Calculated properties

When BaCu2O2 (space group I41/amd) is calculated with r²SCAN, the a-axis thermal pressure coefficient at 300 K is 2.3 MPa/K, the temperature derivative of thermal pressure in the b direction at 300 K is 2.3 MPa/K and the compressive thermal stress along c per unit temperature rise in a fixed cell at 300 K is 1.0 MPa/K. We ran r²SCAN on Ir3Si (space group I4/mcm) and found that its a-axis thermal pressure coefficient at 300 K is 7.1 MPa/K, its temperature derivative of thermal pressure in the b direction at 300 K is 7.1 MPa/K and its compressive thermal stress along c per unit temperature rise in a fixed cell at 300 K is 6.8 MPa/K. We ran r²SCAN on V5Sb4 (space group I4/m) and found that its a-axis thermal pressure coefficient at 300 K is 1.8 MPa/K, its temperature derivative of thermal pressure in the b direction at 300 K is 1.8 MPa/K and its compressive thermal stress along c per unit temperature rise in a fixed cell at 300 K is 2.6 MPa/K. We ran r²SCAN on CaCuP (space group P63/mmc) and found that its a-axis thermal pressure coefficient at 300 K is 3.4 MPa/K, its temperature derivative of thermal pressure in the b direction at 300 K is 3.4 MPa/K and its compressive thermal stress along c per unit temperature rise in a fixed cell at 300 K is 2.6 MPa/K. When Nb5Pd4P4 (space group I4/m) is calculated with r²SCAN, the a-axis thermal pressure coefficient at 300 K is 4.9 MPa/K, the temperature derivative of thermal pressure in the b direction at 300 K is 4.9 MPa/K and the compressive thermal stress along c per unit temperature rise in a fixed cell at 300 K is 5.9 MPa/K.